Calculated properties

With r2SCAN meta-GGA, we obtain for CdAl4As4Se (R3m) (at 600 K) a κ_L ∥ a (within one 100 nm grain) of 6.6 W/m·K, a lattice contribution to the thermal conductivity along b within one grain of size 100 nm of 6.6 W/m·K and a lattice thermal conductivity along the c axis within a single 100 nm grain of 1.2 W/m·K.
With r2SCAN meta-GGA, we obtain for β-zirconium(IV) molybdate (at 600 K) a κ_L ∥ a (within one 100 nm grain) of 1.5 W/m·K, a lattice contribution to the thermal conductivity along b within one grain of size 100 nm of 1.3 W/m·K and a lattice thermal conductivity along the c axis within a single 100 nm grain of 1.5 W/m·K.
With r2SCAN meta-GGA, we obtain for akimotoite (magnesium metasilicate) (at 600 K) a κ_L ∥ a (within one 100 nm grain) of 10 W/m·K, a lattice contribution to the thermal conductivity along b within one grain of size 100 nm of 10 W/m·K and a lattice thermal conductivity along the c axis within a single 100 nm grain of 6.7 W/m·K.
With r²SCAN+rVV10, we obtain for ScBr3 (R-3) (at 300 K) a κ_L ∥ a (within one 100 nm grain) of 1.9 W/m·K, a lattice contribution to the thermal conductivity along b within one grain of size 100 nm of 1.9 W/m·K and a lattice thermal conductivity along the c axis within a single 100 nm grain of 0.56 W/m·K.
With r2SCAN meta-GGA, we obtain for SrCaSi (Pnma) (at 600 K) a κ_L ∥ a (within one 100 nm grain) of 0.98 W/m·K, a lattice contribution to the thermal conductivity along b within one grain of size 100 nm of 1.1 W/m·K and a lattice thermal conductivity along the c axis within a single 100 nm grain of 1.1 W/m·K.
With r2SCAN meta-GGA, we obtain for monoclinic N3WY (#6) (at 600 K) a κ_L ∥ a (within one 100 nm grain) of 5.4 W/m·K, a lattice contribution to the thermal conductivity along b within one grain of size 100 nm of 7.6 W/m·K and a lattice thermal conductivity along the c axis within a single 100 nm grain of 4.6 W/m·K.
With r²SCAN+rVV10, we obtain for rhombohedral Ga2I6Zr (#148) (at 300 K) a κ_L ∥ a (within one 100 nm grain) of 0.56 W/m·K, a lattice contribution to the thermal conductivity along b within one grain of size 100 nm of 0.56 W/m·K and a lattice thermal conductivity along the c axis within a single 100 nm grain of 0.23 W/m·K.
Calculations on trigonal BaIrO6Ru (#149) (at 300 K) with r2SCAN meta-GGA yield a κ_L ∥ a (within one 100 nm grain) of 5.3 W/m·K, a lattice contribution to the thermal conductivity along b within one grain of size 100 nm of 5.3 W/m·K and a lattice thermal conductivity along the c axis within a single 100 nm grain of 1.9 W/m·K.
Calculations on hexagonal AgPSr (#194) (at 300 K) with r2SCAN meta-GGA yield a κ_L ∥ a (within one 100 nm grain) of 3.2 W/m·K, a lattice contribution to the thermal conductivity along b within one grain of size 100 nm of 3.2 W/m·K and a lattice thermal conductivity along the c axis within a single 100 nm grain of 2.5 W/m·K.
Calculations on monoclinic Au2BaO16S4 (#12) (at 600 K) with r2SCAN meta-GGA yield a κ_L ∥ a (within one 100 nm grain) of 0.43 W/m·K and a lattice thermal conductivity along the c axis within a single 100 nm grain of 0.63 W/m·K.
Calculations on tetragonal Mg2Se4Si (#121) (at 300 K) with r²SCAN+rVV10 yield a κ_L ∥ a (within one 100 nm grain) of 2.5 W/m·K, a lattice contribution to the thermal conductivity along b within one grain of size 100 nm of 2.5 W/m·K and a lattice thermal conductivity along the c axis within a single 100 nm grain of 3.4 W/m·K.
With r²SCAN+rVV10, we obtain for tetragonal Ba2Br2FH (#115) (at 600 K) a κ_L ∥ a (within one 100 nm grain) of 1.5 W/m·K, a lattice contribution to the thermal conductivity along b within one grain of size 100 nm of 1.5 W/m·K and a lattice thermal conductivity along the c axis within a single 100 nm grain of 1.0 W/m·K.
Calculations on trigonal Bi2EuMg2 (#164) (at 300 K) with r²SCAN+rVV10 yield a κ_L ∥ a (within one 100 nm grain) of 4.1 W/m·K, a lattice contribution to the thermal conductivity along b within one grain of size 100 nm of 4.1 W/m·K and a lattice thermal conductivity along the c axis within a single 100 nm grain of 4.6 W/m·K.
With r2SCAN meta-GGA, we obtain for tetragonal AlBiCo2Nb2 (#122) (at 600 K) a κ_L ∥ a (within one 100 nm grain) of 4.3 W/m·K, a lattice contribution to the thermal conductivity along b within one grain of size 100 nm of 4.3 W/m·K and a lattice thermal conductivity along the c axis within a single 100 nm grain of 2.9 W/m·K.
With r²SCAN+U, we obtain for triclinic FeO8W2Y (#2) (at 600 K) a κ_L ∥ a (within one 100 nm grain) of 1.9 W/m·K, a lattice contribution to the thermal conductivity along b within one grain of size 100 nm of 1.3 W/m·K and a lattice thermal conductivity along the c axis within a single 100 nm grain of 1.5 W/m·K.
Calculations on monoclinic Na5O6Re (#12) (at 300 K) with r2SCAN meta-GGA yield a κ_L ∥ a (within one 100 nm grain) of 2.5 W/m·K, a lattice contribution to the thermal conductivity along b within one grain of size 100 nm of 2.1 W/m·K and a lattice thermal conductivity along the c axis within a single 100 nm grain of 2.3 W/m·K.
With r2SCAN meta-GGA, we obtain for monoclinic trisodium borate (#14) (at 300 K) a κ_L ∥ a (within one 100 nm grain) of 1.9 W/m·K, a lattice contribution to the thermal conductivity along b within one grain of size 100 nm of 1.5 W/m·K and a lattice thermal conductivity along the c axis within a single 100 nm grain of 1.7 W/m·K.
With r2SCAN meta-GGA, we obtain for triclinic AlCrGd3S7 (#1) (at 600 K) a κ_L ∥ a (within one 100 nm grain) of 0.76 W/m·K, a lattice contribution to the thermal conductivity along b within one grain of size 100 nm of 0.61 W/m·K and a lattice thermal conductivity along the c axis within a single 100 nm grain of 0.61 W/m·K.
With r2SCAN meta-GGA, we obtain for MgMoO4 (Cmcm) (at 600 K) a κ_L ∥ a (within one 100 nm grain) of 4.0 W/m·K, a lattice contribution to the thermal conductivity along b within one grain of size 100 nm of 3.0 W/m·K and a lattice thermal conductivity along the c axis within a single 100 nm grain of 3.0 W/m·K.
Calculations on orthorhombic Fe2Mg3O7 (#36) (at 300 K) with r²SCAN+U yield a κ_L ∥ a (within one 100 nm grain) of 2.8 W/m·K, a lattice contribution to the thermal conductivity along b within one grain of size 100 nm of 3.2 W/m·K and a lattice thermal conductivity along the c axis within a single 100 nm grain of 3.1 W/m·K.
With r²SCAN+rVV10, we obtain for orthorhombic CuFS2 (#20) (at 300 K) (remark: metallic, and in good metals electrons carry most of the heat; the lattice part leaves out scattering by electrons, so may be too high) a κ_L ∥ a (within one 100 nm grain) of 1.8 W/m·K, a lattice contribution to the thermal conductivity along b within one grain of size 100 nm of 0.60 W/m·K and a lattice thermal conductivity along the c axis within a single 100 nm grain of 1.4 W/m·K.
Calculations on olivine-type Mn2Se4Sn (at 300 K) with r²SCAN+rVV10 yield a κ_L ∥ a (within one 100 nm grain) of 0.71 W/m·K, a lattice contribution to the thermal conductivity along b within one grain of size 100 nm of 1.0 W/m·K and a lattice thermal conductivity along the c axis within a single 100 nm grain of 1.1 W/m·K.
With r²SCAN+U, we obtain for monoclinic Ni2O6Rb2Te (#12) (at 300 K) a κ_L ∥ a (within one 100 nm grain) of 3.2 W/m·K, a lattice contribution to the thermal conductivity along b within one grain of size 100 nm of 3.2 W/m·K and a lattice thermal conductivity along the c axis within a single 100 nm grain of 1.7 W/m·K.
Calculations on MoSeS (P-6m2) (at 300 K) with r²SCAN+rVV10 yield a κ_L ∥ a (within one 100 nm grain) of 29 W/m·K, a lattice contribution to the thermal conductivity along b within one grain of size 100 nm of 29 W/m·K and a lattice thermal conductivity along the c axis within a single 100 nm grain of 0.45 W/m·K.
With r2SCAN meta-GGA, we obtain for MgWO4 (P2/c) (at 600 K) a κ_L ∥ a (within one 100 nm grain) of 3.2 W/m·K, a lattice contribution to the thermal conductivity along b within one grain of size 100 nm of 2.5 W/m·K and a lattice thermal conductivity along the c axis within a single 100 nm grain of 2.8 W/m·K.
Calculations on tetragonal gallium antimonate (#109) (at 600 K) with r2SCAN meta-GGA yield a κ_L ∥ a (within one 100 nm grain) of 7.5 W/m·K, a lattice contribution to the thermal conductivity along b within one grain of size 100 nm of 7.5 W/m·K and a lattice thermal conductivity along the c axis within a single 100 nm grain of 9.0 W/m·K.
Calculations on rhombohedral Se4TeZn5 (#160) (at 300 K) with r2SCAN meta-GGA yield a κ_L ∥ a (within one 100 nm grain) of 6.5 W/m·K, a lattice contribution to the thermal conductivity along b within one grain of size 100 nm of 6.5 W/m·K and a lattice thermal conductivity along the c axis within a single 100 nm grain of 3.7 W/m·K.
With r2SCAN meta-GGA, we obtain for CdGaAsS (R3m) (at 300 K) a κ_L ∥ a (within one 100 nm grain) of 7.4 W/m·K, a lattice contribution to the thermal conductivity along b within one grain of size 100 nm of 7.4 W/m·K and a lattice thermal conductivity along the c axis within a single 100 nm grain of 4.8 W/m·K.
Calculations on PrOI (P4/nmm) (at 300 K) with r²SCAN+rVV10 yield a κ_L ∥ a (within one 100 nm grain) of 6.5 W/m·K, a lattice contribution to the thermal conductivity along b within one grain of size 100 nm of 6.5 W/m·K and a lattice thermal conductivity along the c axis within a single 100 nm grain of 0.74 W/m·K.
Calculations on orthorhombic digallium pentatelluride (#36) (at 600 K) with r²SCAN+rVV10 yield a κ_L ∥ a (within one 100 nm grain) of 2.3 W/m·K, a lattice contribution to the thermal conductivity along b within one grain of size 100 nm of 0.54 W/m·K and a lattice thermal conductivity along the c axis within a single 100 nm grain of 0.27 W/m·K.
With r2SCAN meta-GGA, we obtain for hexagonal Ga2S3 (P61) (at 300 K) a κ_L ∥ a (within one 100 nm grain) of 3.0 W/m·K, a lattice contribution to the thermal conductivity along b within one grain of size 100 nm of 3.0 W/m·K and a lattice thermal conductivity along the c axis within a single 100 nm grain of 2.9 W/m·K.
With r2SCAN meta-GGA, we obtain for monoclinic AsCd2Ge2P3 (#5) (at 600 K) a κ_L ∥ a (within one 100 nm grain) of 2.1 W/m·K, a lattice contribution to the thermal conductivity along b within one grain of size 100 nm of 2.2 W/m·K and a lattice thermal conductivity along the c axis within a single 100 nm grain of 2.3 W/m·K.